Calculated properties

Task: estimate the r2SCAN+rVV10 result for Cu<sub>2</sub>ZnSiS<sub>4</sub> [Pmn2<sub>1</sub>] (anion: S).
Answer: ΔE<sub>hydrolysis</sub> (to H<sub>2</sub>S) -1.19 eV per H₂O

Q: What does r2SCAN+rVV10 give for TlLuS<sub>2</sub> [P6<sub>3</sub>/mmc]?
A: The sulfur electric field gradient (V<sub>zz</sub>) is 1.11 ×10²¹ V/m², the asymmetry parameter of the electric field gradient at S is 0.00, the size of the S NMR quadrupolar coupling C<sub>Q</sub> is 1.87 MHz and the highest ν<sub>NQR</sub>(S) is 0.934 MHz.

Task: estimate the HSE06 with spin–orbit coupling result for free holes in Sr<sub>6</sub>Y<sub>2</sub>Al<sub>4</sub>O<sub>15</sub> [C2] (remark: The holes are so heavy that they may hop rather than move in bands, which the calculation assumes).
Answer: Seebeck coefficient at 900 K and a carrier concentration of 1e+18 cm⁻³ 840 uV/K, Seebeck coefficient at 900 K and a carrier concentration of 1e+19 cm⁻³ 642 uV/K, Seebeck coefficient at 900 K and a carrier concentration of 1e+20 cm⁻³ 444 uV/K and Seebeck coefficient at 900 K and a carrier concentration of 1e+21 cm⁻³ 248 uV/K

Task: estimate the MACE-MPA-0 (machine-learned potential) result for Nb<sub>3</sub>Ru<sub>5</sub>Ni<sub>4</sub> [Pmmm] (remark: without LO-TO splitting).
Answer: maximum zone-center phonon frequency (no LO-TO splitting) 216 1/cm

Q: What does r2SCAN+rVV10 give for the (001) surface plane of Ce<sub>3</sub>Al<sub>2</sub>I<sub>2</sub> [C2/m] (top layer I, then I and Ce)?
A: The I surface-atom displacement along the outward normal, referenced to the slab center is -0.13 Å.

Task: estimate the r2SCAN meta-GGA result for Ti5Fe4Au [P4/mmm].
Answer: N_3d(E<sub>F</sub>) of Ti in states/(eV·Ti atom) 0.56, N_3d(E<sub>F</sub>) of Fe in states/(eV·Fe atom) 0.63 and N_5d(E<sub>F</sub>) of Au in states/(eV·Au atom) 0.13

Q: What does r2SCAN meta-GGA give for the (110) surface plane of Ti<sub>2</sub>FePt [P4/mmm] (8.1 Å film)?
A: The nearest-neighbor distance averaged over all atoms is 2.515 Å, the slab thickness between the outermost nuclei is 6.404 Å and the closest atom–atom distance is 2.363 Å.

Task: estimate the HSE06 hybrid DFT result for Tl<sub>2</sub>SeCl<sub>2</sub>F<sub>4</sub> [I4/mmm].
Answer: calculated E<sub>g</sub> (direct) 3.61 eV, calculated band gap with SOC 3.51 eV and calculated smallest direct gap including spin–orbit coupling (SOC) 3.59 eV

Q: What does r2SCAN meta-GGA give for YFePt6 [P4/mmm]?
A: The bare plasma frequency ω<sub>pl</sub> is 4.04 eV, the r.m.s. Fermi speed is 4.03 ×10⁵ m/s, the product of electrical resistivity ρ and carrier mean free path λ is 13.6 ×10⁻¹⁶ Ω m², the min. plasma freq. is 3.55 eV, the maximum plasma energy ħω_p is 4.26 eV and the electrical resistivity times electron mean free path (ρ·λ) for transport along the best axis is 12.6 ×10⁻¹⁶ Ω m².

Q: What does Stillinger-Weber (force field) give for Hg<sub>5</sub>S<sub>3</sub>Se<sub>2</sub> [Cm] (+1.6% uniaxial strain along [010])?
A: The E(ε) − E(0) is 1.272 meV/atom and the applied uniaxial stress (σ > 0 for tension) is 0.969 GPa.

Q: What does r2SCAN meta-GGA give for Ti2AuN MAX phase?
A: The imaginary part of the dielectric constant due to interband transitions at 0.5 eV is 64, the imaginary part of the dielectric constant due to interband transitions at 0.75 eV is 62, the imaginary part of the dielectric constant due to interband transitions at 1 eV is 53, the imaginary part of the dielectric constant due to interband transitions at 1.25 eV is 37, the imaginary part of the dielectric constant due to interband transitions at 1.5 eV is 28 and the imaginary part of the dielectric constant due to interband transitions at 2 eV is 18.

Task: estimate the GGA-PBEsol result for Ca<sub>6</sub>Sn<sub>2</sub>O [P-3m1].
Answer: G<sub>VRH</sub> 28.47 GPa, Young's modulus (Voigt–Reuss–Hill average) 69.35 GPa, C<sub>11</sub> 89.03 GPa, C<sub>12</sub> 21.26 GPa, C<sub>13</sub> 14.43 GPa and C<sub>33</sub> 90.73 GPa

Task: estimate the r2SCAN meta-GGA result for Pt<sub>9</sub>InSn<sub>2</sub> [P4/mmm].
Answer: bare plasma frequency ω<sub>pl</sub> 2.51 eV, r.m.s. Fermi speed 3.07 ×10⁵ m/s, product of electrical resistivity ρ and carrier mean free path λ 26.0 ×10⁻¹⁶ Ω m², min. plasma freq. 2.49 eV, maximum plasma energy ħω_p 2.56 eV and electrical resistivity times electron mean free path (ρ·λ) for transport along the best axis 25.9 ×10⁻¹⁶ Ω m²

Task: estimate the HSE06 with spin–orbit coupling result for holes in CuPt-ordered InGaAs2 [R3m].
Answer: (PF/τ)_max (300 K) 6.3 ×10¹⁰ W/(m K² s), (PF/τ)_max (600 K) 22 ×10¹⁰ W/(m K² s) and (PF/τ)_max (900 K) 44 ×10¹⁰ W/(m K² s)

Task: estimate the r2SCAN+rVV10 result for YSc<sub>2</sub>Te<sub>4</sub> [Cmcm].
Answer: mean atoms-in-molecules (AIM) basin volume for Y 17.1 Å³, mean atoms-in-molecules (AIM) basin volume for Sc 12.1 Å³ and mean atoms-in-molecules (AIM) basin volume for Te 40.2 Å³

Task: estimate the r2SCAN meta-GGA result for AuNpN [P4/nmm].
Answer: mean atomic volume 18 Å³/atom